| formula | space group | functional | remark | result |
|---|---|---|---|---|
| Mg3SeS2 | Cc | HSE06 | - | magnetic moment per formula unit 0.00 μB |
| Ac3Ge2S3 | I4/mmm, No. 139 | r2SCAN+rVV10 | - | net moment 0.00 μB/formula unit |
| TaVSbTe6 | P1 | r2SCAN+rVV10 | the magnetic order is undecided | net magnetic moment 1.00 μB/formula unit |
| PtCo3Al4 | Im-3m | HSE12s | another spin order may be lower | M_tot 3.71 μB per formula unit |